Within PBEsol, hexagonal Na3Sb in P63/mmc is found to have a lowest ω_opt(Γ) (< 0 if imaginary) of 46.51 cm⁻¹.